First-principles data

At the r2SCAN+U level, trigonal Cs2PuF6 in P-3m1, No. 164 shows a μ_Pu of 3.51 μ_B.